First-principles data

chrysoberyl (beryllium aluminum oxide)
functional: a search for surface states (r2SCAN)
remark: may differ on a face or cut of like energy
calculated extent of unoccupied surface states into the band gap: 2.35 eV
calculated intrusion of filled surface bands into the bulk gap: 1.39 eV
calculated part of the energy gap E_g taken up by surface states: 3.74 eV